{"formula": "cubic CoMg₄", "sg": "Pm3̄m", "xc": "LAK", "volume of the conventional unit cell [Å³]": 110.3, "number of formula units Z": 1, "volume per atom [Å³]": 22.06}
{"formula": "Pr2Si", "sg": "Pnma", "xc": "DFT (r2SCAN)", "unit-cell volume [Å³]": 350.6, "number of atoms in the cell": 12}
{"formula": "rhombohedral Zr₂NbMo₃", "sg": "R3̄m", "xc": "DFT-PBEsol", "unit cell volume (hexagonal axes) [Å³]": 328.0, "number of formula units Z": 3}
{"formula": "monoclinic Pd₂AuIn₄", "sg": "C2/m", "xc": "DFT (r2SCAN)", "unit cell volume (14 atoms) [Å³]": 301.9}
{"formula": "orthorhombic Al₃PN₂", "sg": "Cmc2₁", "xc": "MACE-MPA-0 (machine-learned potential)", "volume of the unit cell (Z = 4) [Å³]": 320.3, "volume per atom [Å³]": 13.35}
{"formula": "monoclinic As₂SSe₂", "sg": "Cm", "xc": "MACE-MPA-0+D3(BJ) (machine-learned potential)", "volume of the conventional unit cell [Å³]": 471.3, "number of atoms in the cell": 20}
{"formula": "tetragonal LaTi₂CoPd", "sg": "I4mm", "xc": "DFT (r2SCAN)", "volume of the conventional unit cell [Å³]": 191.4, "number of atoms in the cell": 10}
{"formula": "MnFe2Ni2", "sg": "P4/mmm", "xc": "DFT-PBEsol", "remark": "doubtful: it relaxed to a cell whose proportions differ from the given one's by over 8%", "unit cell volume [Å³]": 105.9, "number of formula units Z": 2}
{"formula": "trigonal Ga₂SeS", "sg": "P3m1", "xc": "PBE+D3(BJ)", "cell volume (8 atoms) [Å³]": 184.7}
{"formula": "monoclinic Al₂AsP", "sg": "P2₁/m", "xc": "LAK", "cell volume V [Å³]": 183.3, "number of formula units Z": 2}
{"formula": "hexagonal KMoAs", "sg": "P6₃/m", "xc": "DFT (r2SCAN)", "unit-cell volume (Z = 6) [Å³]": 504.7}
{"formula": "Sc3MgRu2", "sg": "P4/mmm", "xc": "DFT-PBEsol", "volume of the unit cell [Å³]": 110.5, "number of formula units Z": 1}
{"formula": "SbTaAs2Cl2", "sg": "P3m1", "xc": "PBE+D3(BJ)", "unit cell volume (6 atoms) [Å³]": 135.4, "volume per atom [Å³]": 22.57}
{"formula": "tetragonal Mg₆In₂O", "sg": "P4/mmm", "xc": "DFT (r2SCAN)", "unit cell volume (Z = 1) [Å³]": 171.5}
{"formula": "tetragonal Cu₄Ag₄Ge", "sg": "I4/mmm", "xc": "DFT (r2SCAN)", "unit cell volume (18 atoms) [Å³]": 265.5}
{"formula": "tetragonal Sc₂MgZrO", "sg": "P4/mmm", "xc": "DFT (r2SCAN)", "unit-cell volume [Å³]": 89.70, "number of formula units Z": 1}
{"formula": "tetragonal Sr₄Bi₂O", "sg": "I4/mmm", "xc": "DFT (r2SCAN)", "unit cell volume [Å³]": 444.1, "number of atoms in the cell": 14, "volume per atom [Å³]": 31.72}
{"formula": "Co2TiWO8", "sg": "Amm2", "xc": "PET-OMat-S (machine-learned potential)", "remark": "not the ground state", "cell volume V [Å³]": 312.7, "number of atoms in the cell": 24}
{"formula": "orthorhombic LiMn₆ZnC₂", "sg": "Imm2", "xc": "DFT (r2SCAN)", "volume of the conventional unit cell (20 atoms) [Å³]": 256.8}
{"formula": "AlBSb2", "sg": "I-42d", "xc": "DFT (r2SCAN)", "unit cell volume [Å³]": 798.7, "number of atoms in the cell": 32}
{"formula": "Al5P4Bi", "sg": "I-4", "xc": "GFN1-xTB (tight binding)", "unit cell volume (Z = 2) [Å³]": 479.4}
{"formula": "orthorhombic Ba₃Pt₃Zn", "sg": "Cmcm", "xc": "DFT (r2SCAN)", "cell volume (Z = 4) [Å³]": 761.3}
{"formula": "orthorhombic NaScH₄", "sg": "Cmcm", "xc": "DFT-PBEsol", "volume of the conventional unit cell [Å³]": 267.7, "number of formula units Z": 4}
{"formula": "BI3", "sg": "P63/m", "xc": "r²SCAN+rVV10", "unit cell volume [Å³]": 303.6, "number of atoms in the cell": 8, "volume per atom [Å³]": 37.95}
{"formula": "hexagonal Y₃ZrB₈", "sg": "P6/mmm", "xc": "DFT-PBE", "unit-cell volume [Å³]": 139.2, "number of atoms in the cell": 12}
{"formula": "tetragonal SrRhZn", "sg": "P4/nmm", "xc": "DFT (r2SCAN)", "cell volume V [Å³]": 141.5, "number of atoms in the cell": 6}
{"formula": "PbSe", "sg": "R-3", "xc": "DFT-PBE", "unit-cell volume (hexagonal axes) [Å³]": 1233, "number of atoms in the cell": 36, "volume per atom [Å³]": 34.25}
{"formula": "orthorhombic ferric niobate", "sg": "F222", "xc": "r²SCAN+rVV10", "cell volume (Z = 4) [Å³]": 292.7}
{"formula": "rhombohedral CdHg₄Se₂Te₃", "sg": "R3m", "xc": "MACE-MPA-0 (machine-learned potential)", "conventional cell volume (hexagonal axes, 30 atoms) [Å³]": 1039}
{"formula": "TmI3", "sg": "Cmcm", "xc": "r²SCAN+rVV10", "volume of the conventional unit cell [Å³]": 605.3, "number of atoms in the cell": 16}
{"formula": "orthorhombic TaCo₅", "sg": "Cmmm", "xc": "DFT (r2SCAN)", "cell volume V [Å³]": 139.8, "number of formula units Z": 2, "volume per atom [Å³]": 11.65}
{"formula": "Ti4Te5", "sg": "P21/m", "xc": "r²SCAN+rVV10", "unit cell volume (36 atoms) [Å³]": 869.0}